| Crystal | Symmetry | Method | Result | experiment |
|---|---|---|---|---|
| Ba4Se3 | #166 | r2SCAN+rVV10 | shear modulus 9.8 GPa; Young's modulus 26.3 GPa; Poisson ratio 0.34; density 4.52 g/cm³; hydrostatic bulk modulus 27.6 GPa; universal anisotropy index 1.1 | - |
| SrMn2F6 | #12 | r2SCAN+U | shear modulus 18.0 GPa; Young's modulus 48.3 GPa; Poisson ratio 0.34; density 3.63 g/cm³; hydrostatic bulk modulus 51.1 GPa; universal anisotropy index 4.2 | - |
| Gd6WO12 | R-3 | r2SCAN+rVV10 | shear modulus 70 GPa; Young's modulus 182 GPa | - |
| Ho3Cu4Si4 | #71 | r2SCAN | shear modulus 85.6 GPa; Young's modulus 207 GPa; Poisson ratio 0.21; density 7.92 g/cm³; hydrostatic bulk modulus 118 GPa; universal anisotropy index 0.08 | - |
| Y5AuZn4 | #123 | r2SCAN | shear modulus 38.2 GPa; Young's modulus 96.9 GPa; Poisson ratio 0.27; density 6.60 g/cm³; hydrostatic bulk modulus 70.0 GPa; universal anisotropy index 0.35 | - |
| AgVTe4 | C2/m | r2SCAN+rVV10 | shear modulus 19.9 GPa; Young's modulus 50.1 GPa; Poisson ratio 0.26; density 6.71 g/cm³; hydrostatic bulk modulus 34.5 GPa; universal anisotropy index 0.60 | - |
| La4Zr3O12 | #2 | r2SCAN | shear modulus 60.3 GPa; Young's modulus 159 GPa; Poisson ratio 0.32; density 6.03 g/cm³; hydrostatic bulk modulus 147 GPa; universal anisotropy index 0.27 | - |
| Hf4NbSn3 | I4/mcm | r2SCAN | shear modulus 60 GPa; Young's modulus 156 GPa | - |
| LaFeRhGe2 | #119 | r2SCAN | shear modulus 42 GPa; Young's modulus 113 GPa | - |
| ZrCrAs2 | P-3m1 | r2SCAN | shear modulus 70.3 GPa; Young's modulus 173 GPa; Poisson ratio 0.23; density 6.48 g/cm³; hydrostatic bulk modulus 106 GPa; universal anisotropy index 0.53 | - |
| V4Cr3Co | Pmmm | r2SCAN | shear modulus 85.7 GPa; Young's modulus 212 GPa; Poisson ratio 0.24; density 6.98 g/cm³; hydrostatic bulk modulus 135 GPa; universal anisotropy index 0.51 | - |
| ZrNb3C4 | R-3m | r2SCAN | shear modulus 206 GPa; Young's modulus 499 GPa | - |
| (H3O)2ZrF6 | #15 | r2SCAN+rVV10 | shear modulus 19.5 GPa; Young's modulus 50.0 GPa; Poisson ratio 0.28; density 2.99 g/cm³; hydrostatic bulk modulus 32.9 GPa; universal anisotropy index 2.8 | - |
| CeTi2O6 | #15 | r2SCAN | shear modulus 59.8 GPa; Young's modulus 158 GPa; Poisson ratio 0.32; density 5.20 g/cm³; hydrostatic bulk modulus 138 GPa; universal anisotropy index 0.92 | - |
| CsHgAlF6 | #74 | r2SCAN | shear modulus 20.9 GPa; Young's modulus 53.8 GPa; Poisson ratio 0.29; density 5.47 g/cm³; hydrostatic bulk modulus 42.0 GPa; universal anisotropy index 0.57 | - |
| Ca2Pd4CuSb3 | #115 | r2SCAN | shear modulus 16.2 GPa; Young's modulus 45.8 GPa; Poisson ratio 0.42; density 7.34 g/cm³; hydrostatic bulk modulus 87.6 GPa | - |
| Fe3Ga4 | #12 | r2SCAN | shear modulus 66.6 GPa; Young's modulus 170 GPa; Poisson ratio 0.27; density 7.73 g/cm³; hydrostatic bulk modulus 124 GPa; universal anisotropy index 0.33 | density 7.58 g/cm³ (Fe3Ga4 type, monoclinic, direct density measurement) |
| hexagonal ZrO | P-62m | r2SCAN | shear modulus 127 GPa; Young's modulus 316 GPa | - |
| Au5In2Sb2 | #164 | r2SCAN | shear modulus 13.7 GPa; Young's modulus 39.0 GPa; Poisson ratio 0.43; density 11.9 g/cm³; hydrostatic bulk modulus 86.7 GPa; universal anisotropy index 12 | - |
| Ba2ZnAs2 | #36 | r2SCAN+rVV10 | shear modulus 20.8 GPa; Young's modulus 52.3 GPa; Poisson ratio 0.26; density 5.16 g/cm³; hydrostatic bulk modulus 34.8 GPa; universal anisotropy index 1.2 | - |
| LaAgPd5ThS8 | #25 | PBEsol | shear modulus 30 GPa; Young's modulus 84 GPa | - |
| BaAlGe | #187 | r2SCAN | shear modulus 38 GPa; Young's modulus 90 GPa | - |
| LuBN2 | #4 | r2SCAN | shear modulus 68 GPa; Young's modulus 179 GPa | - |
| ordered Ge0.25Si0.75C | #186 | r2SCAN | shear modulus 191 GPa; Young's modulus 443 GPa | - |